First-principles data

Within PBEsol+DMFT, the (111) surface of CrCo3 in Pm-3m (6.0 Å film) is found to have a Sommerfeld coefficient γ of 27.280 mJ/(mol K²).

Within PBEsol+DMFT, L12 Pt3Pd is found to have a Sommerfeld coefficient γ of 17.652 mJ/(mol K²).

monoclinic RuCo2Ni in Cm, no. 8 was studied in PBEsol+DMFT, where its Sommerfeld coefficient γ equals 34.792 mJ/(mol K²).

Within PBEsol+DMFT, orthorhombic dimolybdenum carbide (Mo2C) in Pbcn, no. 60 (+0.5% (100) biaxial strain) is found to have a Sommerfeld coefficient γ of 3.996 mJ/(mol K²). When unstrained Mo2C (alpha-Mo2C, orthorhombic, Pbcn) is measured, the Sommerfeld coefficient is 6.81 mJ/(mol K²) (polycrystal, nominal composition Mo0.65C0.35, calorimetry).

Within PBEsol+DMFT, trigonal Ni2Pd2In5Bi in P3m1, no. 156 is found to have a Sommerfeld coefficient γ of 10.04 mJ/(mol K²).

cubic MoMnAs in F-43m, no. 216 was studied in PBEsol+DMFT, where its Sommerfeld coefficient γ equals 1.689 mJ/(mol K²).

Within PBEsol+DMFT, monoclinic FeV2S6 in C2/m, no. 12 (under uniaxial strain of -1% in the [010] direction) is found to have a Sommerfeld coefficient γ of 9.216 mJ/(mol K²).

V6Pb2O in P-3m1 (on the lattice of Ti6Pb2O) was studied in PBEsol+DMFT, where its Sommerfeld coefficient γ equals 28.863 mJ/(mol K²).

Within PBEsol+DMFT, tetragonal MoIr2Al(110) in P4/mmm, no. 123 (4.0 Å thick layer) is found to have a Sommerfeld coefficient γ of 11.332 mJ/(mol K²).

ScZrRh2 in Fm-3m was studied in PBEsol+DMFT, where its Sommerfeld coefficient γ equals 8.836 mJ/(mol K²).

Within PBEsol+DMFT, orthorhombic dicobalt carbide (Co2C) in Pnnm, no. 58 (under uniaxial strain of -2.25% in the [100] direction) is found to have a Sommerfeld coefficient γ of 9.141 mJ/(mol K²).

Within PBEsol+DMFT, tetragonal ScPd6Sb in P4/mmm, no. 123 is found to have a Sommerfeld coefficient γ of 7.328 mJ/(mol K²).

Cu2VTeS3 in Cm (+1.5% biaxial strain in the (001) plane, other dimensions held) was studied in PBEsol+DMFT, where its Sommerfeld coefficient γ equals 11.921 mJ/(mol K²).

Within PBEsol+DMFT, PdSi in Pm-3m is found to have a Sommerfeld coefficient γ of 1.652 mJ/(mol K²).

Within PBEsol+DMFT, hexagonal WHfMo2S8 in P-6m2, no. 187 is found to have a Sommerfeld coefficient γ of 2.16 mJ/(mol K²).

tetragonal BeNi2Si in P4/mmm, no. 123 was studied in PBEsol+DMFT, where its Sommerfeld coefficient γ equals 3.944 mJ/(mol K²).

Within PBEsol+DMFT, A15 triniobium aluminide (Nb3Al) is found to have a Sommerfeld coefficient γ of 20.844 mJ/(mol K²). In experiments on it, the Sommerfeld coefficient is 31.808 mJ/(mol K²) (solid-state reacted high-purity powder, not annealed).

V2GaC MAX phase was studied in PBEsol+DMFT, where its Sommerfeld coefficient γ equals 6.524 mJ/(mol K²).

tetragonal titanium diboride (TiB2) in I4_1/amd, no. 141 was studied in PBEsol+DMFT, where its Sommerfeld coefficient γ equals 0.312 mJ/(mol K²). Experimentally, TiB2 (P6/mmm) has a Sommerfeld coefficient of 1.401 mJ/(mol K²).

Zr6Cr3Ir2Pt in Cmmm was studied in PBEsol+DMFT, where its Sommerfeld coefficient γ equals 41.86 mJ/(mol K²).

Within PBEsol+DMFT, orthorhombic ReNiB2 in Amm2, no. 38 is found to have a Sommerfeld coefficient γ of 3.340 mJ/(mol K²).

trigonal Y3Co2 in P-3m1, no. 164 was studied in PBEsol+DMFT, where its Sommerfeld coefficient γ equals 8.725 mJ/(mol K²).

tetragonal TiW2CrN2 in P4mm, no. 99 was studied in PBEsol+DMFT, where its Sommerfeld coefficient γ equals 4.578 mJ/(mol K²).

tetragonal Ta4CrMn in P4/mmm, no. 123 was studied in PBEsol+DMFT, where its Sommerfeld coefficient γ equals 12.756 mJ/(mol K²).

orthorhombic Ni2Se in Cmcm, no. 63 was studied in PBEsol+DMFT, where its Sommerfeld coefficient γ equals 12.315 mJ/(mol K²).

Within PBEsol+DMFT, zinc-blende cobalt mononitride (CoN) is found to have a Sommerfeld coefficient γ of 5.204 mJ/(mol K²).

YFe2Ga2C in P4/mmm (+1.5% biaxial strain in the (001) plane) was studied in PBEsol+DMFT, where its Sommerfeld coefficient γ equals 21.054 mJ/(mol K²).

cubic Sc2IrCo(110) in Fm-3m, no. 225 (6.7 Å thick layer) was studied in PBEsol+DMFT, where its Sommerfeld coefficient γ equals 14.804 mJ/(mol K²).

tetragonal ordered TiSi0.75Ge0.25S in I-42m, no. 121 was studied in PBEsol+DMFT, where its Sommerfeld coefficient γ equals 2.001 mJ/(mol K²).

Within PBEsol+DMFT, hexagonal CaNbB4 in P6/mmm, no. 191 is found to have a Sommerfeld coefficient γ of 4.842 mJ/(mol K²).

tetragonal La3RhS2 in I4/mmm, no. 139 was studied in PBEsol+DMFT, where its Sommerfeld coefficient γ equals 10.860 mJ/(mol K²).

Within PBEsol+DMFT, orthorhombic ZrNbFe2P2 in Pmn2_1, no. 31 is found to have a Sommerfeld coefficient γ of 9.510 mJ/(mol K²).